{"compound": "Ga2GeSe", "space_group": "I-42d", "system": "gap: own, wavelength: 1550, height: 310", "method": "r²SCAN with the gap of HSEsol, with independent particles", "highest principal refractive index n_max (1550 nm)": 3.51}